Compound & Symmetry & Theory & Result \\
\hline
Sr2MnPt3Ge4 & P-4m2 & r2SCAN meta-GGA & states at Fermi level with spin-orbit coupling 0.41 per eV per atom \\
Rh6IrCu & P4/mmm & r2SCAN meta-GGA & states at Fermi level with spin-orbit coupling 1.29 per eV per atom; cohesive energy with spin-orbit coupling 5.21 eV/atom \\
HfZrAg4 & P4/mmm & r2SCAN meta-GGA & states at Fermi level with spin-orbit coupling 0.31 per eV per atom \\
Y3Pt3Ga8 & C2/m & r2SCAN meta-GGA & states at Fermi level with spin-orbit coupling 0.31 per eV per atom \\
Li3Pt2P & I4_1/amd & r2SCAN meta-GGA & states at Fermi level with spin-orbit coupling 0.23 per eV per atom; cohesive energy with spin-orbit coupling 3.82 eV/atom \\
MnCu6Au2 & C2/m & r2SCAN meta-GGA & states at Fermi level with spin-orbit coupling 0.33 per eV per atom \\
Ba4Pt2I & R-3m & r2SCAN+rVV10 & states at Fermi level with spin-orbit coupling 0.47 per eV per atom \\
Fe2Sb & I4/mmm & r2SCAN meta-GGA & states at Fermi level with spin-orbit coupling 0.44 per eV per atom \\